| Compound | Symmetry | Functional | Remark | Result |
|---|---|---|---|---|
| NaPdPS4 | I4/mcm | r²SCAN + SOC | The undoped crystal's own electrons and holes change the coefficient by 10 μV/K or more up to 10¹⁸ per cm³ at 900 K, and the second set's often at heavier doping and lower temperature too. Those values hang on the gap, and on giving electrons and holes the same relaxation time. r2SCAN usually makes a gap too narrow. HSE06 gives these bands a gap of 2.25 eV | undoped electrical conductivity over relaxation time along the a axis at 900 K 0.0017 ×10¹⁸ per Ω m s; relaxation-time-normalized electrical conductivity of the undoped crystal parallel to the c axis at 900 K 0.0047 ×10¹⁸ per Ω m s |
| BaAg2SnSe4 | I222 | HSE06 + SOC | - | undoped electrical conductivity over relaxation time along the a axis at 600 K 0.00062 ×10¹⁸ per Ω m s; undoped electrical conductivity over relaxation time along the a axis at 900 K 0.019 ×10¹⁸ per Ω m s; conductivity-to-relaxation-time ratio (undoped, b direction, 600 K) 0.00051 ×10¹⁸ per Ω m s; conductivity-to-relaxation-time ratio (undoped, b direction, 900 K) 0.016 ×10¹⁸ per Ω m s; relaxation-time-normalized electrical conductivity of the undoped crystal parallel to the c axis at 600 K 0.00027 ×10¹⁸ per Ω m s; relaxation-time-normalized electrical conductivity of the undoped crystal parallel to the c axis at 900 K 0.0087 ×10¹⁸ per Ω m s |
| trigonal CaCu2S2 | P-3m1, no. 164 | r²SCAN + SOC | - | undoped electrical conductivity over relaxation time along the a axis at 900 K 0.00028 ×10¹⁸ per Ω m s; relaxation-time-normalized electrical conductivity of the undoped crystal parallel to the c axis at 900 K 0.00031 ×10¹⁸ per Ω m s |
| tetragonal CaRu2As2 | I4/mmm, no. 139 | HSE06 + SOC | - | undoped electrical conductivity over relaxation time along the a axis at 300 K 290 ×10¹⁸ per Ω m s; undoped electrical conductivity over relaxation time along the a axis at 600 K 290 ×10¹⁸ per Ω m s; undoped electrical conductivity over relaxation time along the a axis at 900 K 290 ×10¹⁸ per Ω m s; relaxation-time-normalized electrical conductivity of the undoped crystal parallel to the c axis at 300 K 500 ×10¹⁸ per Ω m s; relaxation-time-normalized electrical conductivity of the undoped crystal parallel to the c axis at 600 K 500 ×10¹⁸ per Ω m s; relaxation-time-normalized electrical conductivity of the undoped crystal parallel to the c axis at 900 K 500 ×10¹⁸ per Ω m s |
| Mg2Mo3O8 | P63mc | HSE06 + SOC | - | undoped electrical conductivity over relaxation time at 900 K 0.00014 ×10¹⁸ per Ω m s |
| hexagonal SmAgPb | P6_3mc, no. 186 | r²SCAN + SOC | The undoped crystal's own electrons and holes change the coefficient by 10 μV/K or more up to 10²⁰ per cm³ at 300 K, up to 10²⁰ at 600 K and up to 10²¹ at 900 K, and the second set's often at heavier doping and lower temperature too. Those values, of which some even have their sign reversed, hang on the overlap, and on giving electrons and holes the same relaxation time. r2SCAN can close a real gap. In the DFT code and without spin-orbit coupling, HSE06 gives these bands no gap | undoped electrical conductivity over relaxation time along the a axis at 300 K 63 ×10¹⁸ per Ω m s; undoped electrical conductivity over relaxation time along the a axis at 600 K 62 ×10¹⁸ per Ω m s; undoped electrical conductivity over relaxation time along the a axis at 900 K 63 ×10¹⁸ per Ω m s; relaxation-time-normalized electrical conductivity of the undoped crystal parallel to the c axis at 300 K 24 ×10¹⁸ per Ω m s; relaxation-time-normalized electrical conductivity of the undoped crystal parallel to the c axis at 600 K 26 ×10¹⁸ per Ω m s; relaxation-time-normalized electrical conductivity of the undoped crystal parallel to the c axis at 900 K 29 ×10¹⁸ per Ω m s |
| PrCuSn | P63/mmc | r²SCAN + SOC | The undoped crystal's own electrons and holes change the coefficient by 10 μV/K or more up to 10²¹ per cm³ at 300 K, up to 10²¹ at 600 K and up to 10²¹ at 900 K, and the second set's often at heavier doping and lower temperature too. Those values, of which some even have their sign reversed, hang on the overlap, and on giving electrons and holes the same relaxation time. r2SCAN can close a real gap. In the DFT code and without spin-orbit coupling, HSE06 gives these bands no gap | undoped electrical conductivity over relaxation time at 300 K 130 ×10¹⁸ per Ω m s; undoped electrical conductivity over relaxation time at 600 K 130 ×10¹⁸ per Ω m s; undoped electrical conductivity over relaxation time at 900 K 130 ×10¹⁸ per Ω m s |
| stannite-type CuZn2InS4 | - | r²SCAN + SOC | The undoped crystal's own electrons and holes change the coefficient by 10 μV/K or more up to 10¹⁸ per cm³ at 900 K, and the second set's often at heavier doping and lower temperature too. Those values hang on the gap, and on giving electrons and holes the same relaxation time. r2SCAN usually makes a gap too narrow. HSE06 gives these bands a gap of 2.04 eV | undoped electrical conductivity over relaxation time along the a axis at 900 K 0.0067 ×10¹⁸ per Ω m s; relaxation-time-normalized electrical conductivity of the undoped crystal parallel to the c axis at 900 K 0.0061 ×10¹⁸ per Ω m s |
| orthorhombic NbRuP | Pnma, no. 62 | HSE06 + SOC | - | undoped electrical conductivity over relaxation time at 300 K 81 ×10¹⁸ per Ω m s; undoped electrical conductivity over relaxation time at 600 K 82 ×10¹⁸ per Ω m s; undoped electrical conductivity over relaxation time at 900 K 84 ×10¹⁸ per Ω m s |
| monoclinic Cu2CdSiSe3S | Cm, no. 8 | r²SCAN + SOC | The undoped crystal's own electrons and holes change the coefficient by 10 μV/K or more up to 10¹⁸ per cm³ at 900 K, and the second set's often at heavier doping and lower temperature too. Those values hang on the gap, and on giving electrons and holes the same relaxation time. r2SCAN usually makes a gap too narrow. HSE06 gives these bands a gap of 1.64 eV | electrical conductivity per relaxation time σ/τ of the undoped material in its most conductive direction at 600 K 0.0010 ×10¹⁸ per Ω m s; electrical conductivity per relaxation time σ/τ of the undoped material in its most conductive direction at 900 K 0.036 ×10¹⁸ per Ω m s; undoped σ/τ along the second-best conducting axis at 600 K 0.00094 ×10¹⁸ per Ω m s; undoped σ/τ along the second-best conducting axis at 900 K 0.035 ×10¹⁸ per Ω m s; smallest eigenvalue of the σ/τ tensor at zero doping and 600 K 0.00085 ×10¹⁸ per Ω m s; smallest eigenvalue of the σ/τ tensor at zero doping and 900 K 0.031 ×10¹⁸ per Ω m s |
| hexagonal SrGaSbO | P6_3mc, no. 186 | r²SCAN + SOC | - | undoped electrical conductivity over relaxation time at 600 K 9.4e-05 ×10¹⁸ per Ω m s; undoped electrical conductivity over relaxation time at 900 K 0.0080 ×10¹⁸ per Ω m s |
| trigonal Ca2In2S5 | P-3m1, no. 164 | HSE06 + SOC | - | undoped electrical conductivity over relaxation time at 900 K 0.00020 ×10¹⁸ per Ω m s |